{"formula": "Ca4PSe2Cl", "sg": "I4/mmm", "xc": "DFT (LDA)", "theoretical E_gap [eV]": 1.44}
{"formula": "Sr₂Ge(010) with a SiC₂N₄(111) overlayer", "xc": "r²SCAN+rVV10 with HSE06 band edges", "valence band offset of the film with respect to the substrate [eV]": -3.63, "conduction band offset of the film with respect to the substrate [eV]": 1.15}